Simulation summary

Within r2SCAN with HSE06 band edges, N on the Si site in strontium calcium silicide (SrCaSi) (space group Pnma) is found to have an E_ZPL (hole capture, initial charge 0) of 0.68 eV, a relaxation energy E_rel (hole capture, initial charge 0) of 0.26 eV, an average phonon energy ⟨ħω⟩ for hole trapping at a defect of charge 0 of 30 meV, a lower bound to the Huang-Rhys S factor for hole capture at a centre in charge state 0 of 8.7, a classical NMP hole-capture barrier (initial charge state 0) of 0.17 eV and a photoluminescence peak energy for radiative recombination of a valence-band hole with the defect in charge state 0 of 0.42 eV. Within r2SCAN meta-GGA, La2NiCu intermetallic (space group P21/m) is found to have a C46 of 0.3 GPa. FrCe2CuSe4 (space group Cmcm) was studied in r2SCAN+rVV10, where its formation energy from the elements equals -1.74 eV atom⁻¹. strontium palladium arsenide (Sr2Pd4As3) (space group I-4m2) ((001)-plane biaxial strain: +0.5%) was studied in DFT (PBEsol), where its electronic density of states near the Fermi level (within about 0.2 eV) equals 0.439 states/eV per atom, its E_strained − E_unstrained equals 0.278 meV per atom and its mean biaxial stress (tension positive) equals 0.666 GPa.